Computed values

1. Pb2HgSTeSe [Cm]: DFT-PBEsol mean bond length between the Hg site and its 6 nearest neighbours 2.957 Å